r2SCAN+rVV10 predicts that RbAgTe (P63/mmc) has a Te-site V<sub>zz</sub> of -22.3 ×10²¹ V/m² and an asymmetry parameter of the electric field gradient at Te of 0.00.
DFT (r2SCAN) gives orthorhombic PdSr<sub>3</sub> (Pnma) an average volume per atom of 39.4 A^3/atom.
optB88-vdW gives WRu3C4 (R3m) a formation energy from the elements of 0.47 eV per atom.
DFT (r2SCAN) gives orthorhombic KGeON (Pca2<sub>1</sub>) (at T = 600 K) a cubic anharmonic force as a percentage of the harmonic force at classical thermal displacements of 23, a 100 × τ<sub>4ph</sub>⁻¹/τ<sub>total</sub>⁻¹ for heat-carrying modes of 18 and a percentage contribution of tunneling to thermal conductivity of 18.